Simulation summary

Formula	Space group	Functional	Volume [Å³ per atom]
tetragonal AsMgNTh	P4/nmm, tetragonal	HSEsol	19.5